La₂Mg₃Ni₂Zn (Cm, No. 8); r²SCAN; EFG tensor eigenvalue Vzz for Zn 1.93 ×10²¹ V/m²; EFG asymmetry (Zn) 0.74; absolute value of the nuclear quadrupole coupling constant of zinc 5.70 MHz; highest Zn NQR frequency 1.57 MHz
CuAg₂Au₈ (C2/m, No. 12); r²SCAN; EFG tensor eigenvalue Vzz for Ag -1.05 ×10²¹ V/m²; EFG asymmetry (Ag) 0.26
Rb₂LiAlF₆ (R3̄m, No. 166); r²SCAN; EFG tensor eigenvalue Vzz for Li 0.046 ×10²¹ V/m²; EFG asymmetry (Li) 0.00; absolute value of the nuclear quadrupole coupling constant of lithium 0.045 MHz; highest Li NQR frequency 0.022 MHz
Ba₄CaZn₅ (P4/mmm, No. 123); r²SCAN; EFG tensor eigenvalue Vzz for Ca 3.00 ×10²¹ V/m²; EFG asymmetry (Ca) 0.00; absolute value of the nuclear quadrupole coupling constant of calcium 2.96 MHz; highest Ca NQR frequency 0.633 MHz